Re3N (P63/mmc) / r²SCAN / formation energy from the elements 0.1 eV atom⁻¹
BeAcGe (P63/mmc) / r²SCAN / formation energy from the elements -0.6 eV atom⁻¹
Al2Co4FeCr (R-3m) / SevenNet-0 (machine-learned potential) / formation energy from the elements -0.4 eV atom⁻¹
α-PtTi / r²SCAN-L (remark: doubtful: it includes the strain energy of another functional's geometry) / formation energy from the elements -0.9 eV atom⁻¹
CuTiSi2 (P4/nmm) / r²SCAN / formation energy from the elements -0.4 eV atom⁻¹
IrScLa (P4/nmm) / r²SCAN / formation energy from the elements -0.8 eV atom⁻¹
Sc2ReRu (Fm-3m) / r²SCAN / formation energy from the elements -0.1 eV atom⁻¹
In2Ag (P63/mmc) / PBEsol / formation energy from the elements 0.0 eV atom⁻¹